First-principles data

## AsCuPd5 [P4/mmm, tetragonal]
DFT (r2SCAN) results
remark: metallic, and in good metals electrons carry most of the heat
Wiedemann–Franz estimate of κ_e at T = 300 K: 85 W/m-K
B/G ratio: 3.07
longitudinal sound velocity: 4.76 km s⁻¹
v_t: 2.27 km s⁻¹
mean sound velocity v_m: 2.55 km s⁻¹
Debye temperature θ_D: 307 K
minimum lattice thermal conductivity: 0.84 W/m-K